Calculations on orthorhombic Ga₃LaGe (#63) with r2SCAN (remark: elastically unstable) yield an elastic stiffness constant C11 of 126 GPa, an elastic stiffness constant C12 of 53.7 GPa, an elastic stiffness constant C13 of 42.2 GPa, an elastic stiffness constant C22 of 85.4 GPa, an elastic stiffness constant C23 of 45.8 GPa and an elastic stiffness constant C33 of 86.9 GPa.